Simulation summary

| Formula | Space group | Method | Linear birefringence | Refr. index |
|---|---|---|---|---|
| ZnAl2SiP4 | Pmc21 | r2SCAN, of the electrons alone, at long wavelengths | 0.035 | 2.894 |
| Te₇O₁₂F₄ | P1 | r2SCAN, of the electrons alone, at long wavelengths | 0.081 | 1.987 |